TaNbAu6Zn4 (P4/mmm) by GGA-PBEsol => electronic DOS in a window of about ±0.4 eV centered on the Fermi energy 0.407 states/eV per atom
Sc3Ag4Ge2 (P31m), neutral Ag vacancy (9-fold site), 27-atom cell by HSE => electronic DOS in a window of about ±0.4 eV centered on the Fermi energy 0.400 states/eV per atom
MoPt2 (I4/mmm) by SG4 => electronic DOS in a window of about ±0.4 eV centered on the Fermi energy 0.702 states/eV per atom
simple hexagonal Si (P6/mmm), started as P6/mmm by LDA => electronic DOS in a window of about ±0.4 eV centered on the Fermi energy 0.377 states/eV per atom
ZrRhGa (P-62m) by optB86b-vdW (remark: doubtful: the cell's symmetry or starting geometry may have kept it from a lower structure) => electronic DOS in a window of about ±0.4 eV centered on the Fermi energy 0.586 states/eV per atom
W8Al3B (P422) by HSE => electronic DOS in a window of about ±0.4 eV centered on the Fermi energy 0.449 states/eV per atom, G_H 133.0 GPa, Hill Young's modulus E_H 343.1 GPa, highest Gamma-point phonon wavenumber of the calculated cell 579.0 cm^-1, excess enthalpy over a mechanical mixture of I4/mcm W2B and I4/mcm W2Al 44.21 meV atom⁻¹, Voigt-Reuss-Hill Poisson ratio ν_VRH 0.290
Ta3W2Mo (Pm), neutral V(Ta) center (next to 4 Mo, 4 Ta and 6 W), periodic cell with 36 atoms by HSEsol => electronic DOS in a window of about ±0.4 eV centered on the Fermi energy 0.636 states/eV per atom
TaW3SSe7 (P3m1) by LDA => electronic DOS in a window of about ±0.4 eV centered on the Fermi energy 0.214 states/eV per atom
TaBSe (R-3m), neutral Ta(i) center, periodic cell with 24 atoms by r²SCAN+rVV10+SOC => electronic DOS in a window of about ±0.4 eV centered on the Fermi energy 0.386 states/eV per atom
L12 Pt3Ag (Pm-3m) by optB88-vdW => electronic DOS in a window of about ±0.4 eV centered on the Fermi energy 0.865 states/eV per atom
Zr2Ti2GeSi (P4mm), Ga(Si) center, 1 out of 4 by GGA-PBEsol => electronic DOS in a window of about ±0.4 eV centered on the Fermi energy 0.866 states/eV per atom
Co2Au5Si (Pbam) by MS0 => electronic DOS in a window of about ±0.4 eV centered on the Fermi energy 0.522 states/eV per atom, near-E_F spin polarization -45.38 %, largest atomic spin magnetic moment 1.783 μ_B
Hf2Ni8AgHg (Pmn21), 2 + 2 superlattice by HSE => electronic DOS in a window of about ±0.4 eV centered on the Fermi energy 0.452 states/eV per atom
Y5Zn3 (P63/mcm) by HSE => electronic DOS in a window of about ±0.4 eV centered on the Fermi energy 1.045 states/eV per atom
In4Al3N4Sb3 (R3m) by r²SCAN => electronic DOS in a window of about ±0.4 eV centered on the Fermi energy 0.194 states/eV per atom
Hg7STe6 (R-3m) by r²SCAN+SOC (remark: doubtful) => electronic DOS in a window of about ±0.4 eV centered on the Fermi energy 0.465 states/eV per atom